{"compound": "monoclinic BaO5Se2", "space_group": "#14", "system": "hole carriers", "method": "HSE06+SOC", "remark": "The holes are so heavy that they may hop rather than move in bands, which the calculation assumes", "thermoelectric power (TEP) at room temperature with doping of 1e+18 per cubic centimetre [μV K⁻¹]": 735, "thermoelectric power (TEP) at room temperature with doping of 1e+19 per cubic centimetre [μV K⁻¹]": 537, "thermoelectric power (TEP) at room temperature with doping of 1e+20 per cubic centimetre [μV K⁻¹]": 338, "thermoelectric power (TEP) at room temperature with doping of 1e+21 per cubic centimetre [μV K⁻¹]": 142}
{"compound": "Be4BC", "space_group": "P4/mmm", "system": "spin-orbit: if heavy", "method": "anisotropic Eliashberg theory in r2SCAN", "anisotropic Eliashberg Tc (r2SCAN, with any spin-orbit correction) [K]": 1.6}
{"compound": "rhombohedral O3RuTl", "space_group": "#148", "method": "HSE06", "calculated min. direct gap [eV]": 1.12}
{"compound": "monoclinic SSc6Se3Si2", "space_group": "#12", "method": "r²SCAN", "⟨V_Bader⟩(Sc) [Å³]": 11.3, "⟨V_Bader⟩(Si) [Å³]": 29.5, "⟨V_Bader⟩(Se) [Å³]": 29.4, "⟨V_Bader⟩(S) [Å³]": 26.1}